According to r²SCAN+U, MoHfCa$_2$O$_6$ (space group P2$_1$/c) has an energy above hull of 10 meV/atom, a density of 6.05 g/cm³ and a formation energy with spin-orbit coupling of -3.179 eV/atom.